r²SCAN run on orthorhombic MgPd6In5 (Cmmm) finished: C11 = 198 GPa, C12 = 71.9 GPa, C13 = 117 GPa, C22 = 197 GPa, C23 = 118 GPa, C33 = 154 GPa
r²SCAN run on orthorhombic Ca2MgZn2 (Immm) finished: C11 = 59.9 GPa, C12 = 31.5 GPa, C13 = 32.5 GPa, C22 = 54.6 GPa, C23 = 27.0 GPa, C33 = 43.4 GPa
r2SCAN+U run on triclinic KFeAs2O7 (P-1) finished: C45 = 0.5 GPa, C46 = 0.0 GPa, C56 = 2.3 GPa
r²SCAN run on monoclinic Sr2InGa2 (C2/m) finished: C11 = 69.9 GPa, C12 = 28.4 GPa, C13 = 18.6 GPa, C22 = 68.7 GPa, C23 = 25.3 GPa, C33 = 70.2 GPa